Simulation summary

At the HSE06 level, amorphous GeSiSe (atomic ratio Ge:Si:Se = 18:17:65) (remark: a learned potential made the glass) shows a calculated gap without tail states of 2.502 eV.